Computed values

- orthorhombic BiGe4Te5 [Immm]: r²SCAN, from the Fermi surface mean plasma frequency 4.05 eV
- rhombohedral Au4Pt [R-3m]: r²SCAN, from the Fermi surface mean plasma frequency 7.38 eV
- orthorhombic Sc3AsSe2 [Immm]: r²SCAN, from the Fermi surface mean plasma frequency 4.57 eV
- cubic HgBa2SbO6 [Fm-3m]: r²SCAN, from the Fermi surface mean plasma frequency 2.82 eV